DFT results

Compound	Symmetry	Method	Result
Na₂Mg₃(SO₄)₃(OH)₂·4H₂O	Cmc2₁, orthorhombic	r²SCAN	number of electrons in occupied 1s states per H atom 0.3; mean energy of the filled hydrogen 1s states measured from the valence band edge -6.47 eV; number of electrons in occupied 3p states per S atom 1.2; mean energy of the filled sulfur 3p states measured from the valence band edge -5.95 eV; number of electrons in occupied 2p states per O atom 5.0; mean energy of the filled oxygen 2p states measured from the valence band edge -2.86 eV
Ga3 Ni1 Y2	P3m1, trigonal	r²SCAN	number of electrons in occupied 4d states per Y atom 2.1; DOS-weighted average of E − EF over occupied Y 4d states -2.26 eV; number of electrons in occupied 3d states per Ni atom 8.8; DOS-weighted average of E − EF over occupied Ni 3d states -1.63 eV; number of electrons in occupied 4s states per Ga atom 1.1; DOS-weighted average of E − EF over occupied Ga 4s states -6.75 eV
Np2 O6 U1	Immm, orthorhombic	r2SCAN+U	number of electrons in occupied 6d states per U atom 1.4; mean energy of the filled uranium 6d states measured from the valence band edge -5.11 eV; number of electrons in occupied 5f states per U atom 2.7; mean energy of the filled uranium 5f states measured from the valence band edge -1.19 eV; number of electrons in occupied 6d states per Np atom 1.3; mean energy of the filled neptunium 6d states measured from the valence band edge -5.07 eV
Ag2 Ba8 Pt1 Rh1	P2/m, monoclinic	r²SCAN	number of electrons in occupied 4d states per Ag atom 9.9; DOS-weighted average of E − EF over occupied Ag 4d states -5.18 eV
In4 Pd1 Rh1 Sr2	Amm2, orthorhombic	r²SCAN	number of electrons in occupied 5p states per In atom 2.3; DOS-weighted average of E − EF over occupied In 5p states -2.48 eV
Cu3 La1 Y1	Cmcm, orthorhombic	r²SCAN	number of electrons in occupied 5d states per La atom 2.4; DOS-weighted average of E − EF over occupied La 5d states -2.26 eV; number of electrons in occupied 4f states per La atom 0.2; DOS-weighted average of E − EF over occupied La 4f states -1.91 eV; number of electrons in occupied 4d states per Y atom 2.1; DOS-weighted average of E − EF over occupied Y 4d states -1.81 eV
Co3 La2 O9 Sr1	P1, triclinic	r2SCAN+U	number of electrons in occupied 2p states per O atom 5.0; mean energy of the filled oxygen 2p states measured from the valence band edge -2.51 eV
Cs1 Ge3 O9 Ta1	P6̄c2, hexagonal	r²SCAN	number of electrons in occupied 5d states per Ta atom 2.3; mean energy of the filled tantalum 5d states measured from the valence band edge -3.56 eV; number of electrons in occupied 2p states per O atom 5.0; mean energy of the filled oxygen 2p states measured from the valence band edge -2.28 eV
KCaBr3	Cmcm	r2SCAN+rVV10	number of electrons in occupied 3p states per K atom 6.0; mean energy of the filled potassium 3p states measured from the valence band edge -11.76 eV; number of electrons in occupied 4p states per Br atom 5.8; mean energy of the filled bromine 4p states measured from the valence band edge -1.08 eV
La1 Pd2 Sr2	P4/mbm, tetragonal	r²SCAN	number of electrons in occupied 5d states per La atom 2.4; DOS-weighted average of E − EF over occupied La 5d states -1.59 eV; number of electrons in occupied 4f states per La atom 0.1; DOS-weighted average of E − EF over occupied La 4f states -2.06 eV; number of electrons in occupied 4d states per Pd atom 9.5; DOS-weighted average of E − EF over occupied Pd 4d states -2.93 eV
Cl7 Cs2 Mn2 Rb1	I4/mmm, tetragonal	r2SCAN+U+rVV10	number of electrons in occupied 5p states per Cs atom 6.0; mean energy of the filled cesium 5p states measured from the valence band edge -6.53 eV; number of electrons in occupied 4p states per Rb atom 6.0; mean energy of the filled rubidium 4p states measured from the valence band edge -8.94 eV; number of electrons in occupied 3d states per Mn atom 5.2; mean energy of the filled manganese 3d states measured from the valence band edge -2.49 eV
Ir3 Pt1 Sb4 Sr2	P4̄m2, tetragonal	r²SCAN	number of electrons in occupied 5p states per Sb atom 3.5; DOS-weighted average of E − EF over occupied Sb 5p states -4.08 eV